Simulation summary

formula	theory	remark	result
P3̄m1 Ge₂Sb₂Te₅(0001) deposited on P3̄m1 La₂O₂Se(0001)	r2SCAN+rVV10	-	interfacial work of separation 0.42 J m-2; d_min (film–substrate) 3.53 angstrom; interface dipole (ID) 0.15 eV
K(110)/ruthenium diboride-type RuB₂(110) stack	r2SCAN+rVV10	-	interfacial work of separation 1.40 J m-2; work of adhesion Wad (at most 2γ_metal) 0.26 J m-2; θc 0 deg; interfacial distance 2.48 angstrom
P6₂22 NbGe₂(101̄1) deposited on P6₃/mmc Ru(0001), coincidence cell 4	r2SCAN+rVV10	-	interfacial work of separation 3.74 J m-2; d_min (film–substrate) 2.36 angstrom; interfacial contact potential -0.613 eV
P4/nmm LaCuOS(001) on Fm-3m K2Te(110), fit 2	r2SCAN+rVV10	-	interfacial work of separation 0.804 J m-2; d_min (film–substrate) 2.56 angstrom
I4₁/amd Sn(110) deposited on Fm3̄m PaAs(100)	r2SCAN+rVV10	-	interfacial work of separation 1.38 J m-2; d_min (film–substrate) 3.15 angstrom; interfacial contact potential 1.30 eV
Im-3m Fe(110) on Pm-3m FeCo(110)	r2SCAN+rVV10	-	interfacial work of separation 6.00 J m-2; d_min (film–substrate) 2.45 angstrom; interfacial contact potential 0.0506 eV
P6̄m2 TaN(101̄1) deposited on P3̄m1 CaMg₂Sb₂(0001)	r2SCAN+rVV10	this method failed a lab check: work of separation	interfacial work of separation 2.36 J m-2
CuZn(110) on B-ended AlB2(10−14) (aluminium diboride structure)	r2SCAN+rVV10	-	interfacial work of separation 2.57 J m-2; work of adhesion Wad (at most 2γ_metal) 2.57 J m-2; θc 54 deg; interfacial distance 1.50 angstrom